[r²SCAN+rVV10 shifted to the HSE06 gap] C12H12N4 (space group P21/c): direct absorption onset at α = 1 μm⁻¹ = 3.84 eV, calculated absorption onset energy minus bandgap = 0.09 eV, direct absorption onset at α = 10 μm⁻¹ = 4.61 eV, direct contribution to the absorption coefficient at 589 nm = 0.00 per μm, η_max of an ideal 0.5 μm thick solar cell (direct transitions only) = 0.2 %
[r²SCAN] RbY(NH2)4 (space group C2/c): electron occupation of the 1s subshell per hydrogen atom = 0.4, hydrogen 1s band centre (filled states only, valence band top at zero) = -5.53 eV
[r²SCAN with HSE06 band edges] Cu2CdSiSe4 (space group Pmn21), Cr substitutional on Cu (CrCu): (+1/0) CTL above the VBM = 0.81 eV, donor ionization energy (+1/0) = 0.76 eV
[r²SCAN+rVV10] BiSb2 (space group Cm): electronic density of states at the Fermi level N(EF) = 0.046 per eV per atom
[r²SCAN+U] Cu2Mn3Cr(PO4)6 (space group P1): energy above hull (E_hull) = 47 meV/atom, theoretical density = 3.63 g cm⁻³
[r²SCAN] Cu2HgSiSe4 (space group I-42m), (112) surface, ending in Se over Cu2HgSi and, on the other side, ending in 2 Se over Se: average surface energy = 0.42 J/m^2, average tensile surface stress (τ11 + τ22)/2 = 0.0 N/m
[optB88-vdW] rocksalt zirconium carbide: DOS within ~0.2 eV of EF = 0.152 states/eV per atom, avg. Fermi velocity vF = 5.619 10⁵ m/s
[r²SCAN] HfTaSi (space group I4/mmm): unscreened plasma energy of the conduction electrons = 4.43 eV, minimum Drude plasma frequency over polarization directions = 3.86 eV, lowest plasmon energy = 19.46 eV, opaque-surface solar absorptance α_sol = 43 %, visible transmittance T_vis at a film thickness of 10 nm = 22 %, width of the photon-energy range with hyperbolic dispersion = 0.00 eV
[r²SCAN, against HSE06's band edges] MgTa2N4 (space group Cmcm), Ni interstitial (Ni_i): donor level below the CBM = 0.55 eV, depth of the defect's deepest level from the nearer band edge = 0.63 eV
[GGA-PBEsol] NaLiBe2Sb2 (space group C2/m): unit-cell edge length a = 7.148 Å, b lattice parameter = 4.129 Å, length of lattice vector c = 7.887 Å, theoretical density = 4.158 g cm⁻³, mean nearest-neighbour (NN) spacing = 2.628 Å, mean Li–neighbor distance (6 nearest neighbors) = 2.607 Å
[r²SCAN+SOC] Al2SeS2 (space group I41md), holes: Seebeck coefficient α for a doping density of 1e+18/cm³ at 600 K = 772 μV/K, Seebeck coefficient α for a doping density of 1e+19/cm³ at 600 K = 574 μV/K, Seebeck coefficient α for a doping density of 1e+20/cm³ at 600 K = 376 μV/K, Seebeck coefficient α for a doping density of 1e+21/cm³ at 600 K = 181 μV/K
[r²SCAN+U] La2NiTiO6 (space group P21/c): spacing between the uppermost valence band and the next one of like spin = 0.00 eV
[HSE] KF (space group Pm-3m): calculated min. direct gap = 8.94 eV, calculated E_gap with SO coupling = 8.91 eV; vs experiment: KF (rocksalt, Fm-3m): band gap = 10.7 eV, band gap = 10.9 eV (80 K, direct, Γ15(3/2)-Γ1 interband threshold, optical absorption)
[r²SCAN+rVV10] Sn2S3 (space group P21/m): maximum phonon wavenumber = 327 1/cm, highest long-wavelength LO phonon frequency ωLO = 326 1/cm, ⟨ωph⟩ = 177 1/cm, Debye temperature θD from the average phonon frequency = 339 K, largest phonon DOS gap = 0 1/cm, ZPE = 32.8 meV/atom
[r²SCAN] indium(I) selenide (In2Se) (space group P-3m1): DOS within ~0.2 eV of EF = 0.290 states/eV per atom
[r²SCAN] alpha-tin monoxide (space group P4/nmm), N–In complex (NO–InSn): E_bind ((In_Sn-N_O)′′ from In_Sn′ + N_O′, energy released on pairing) = -0.41 eV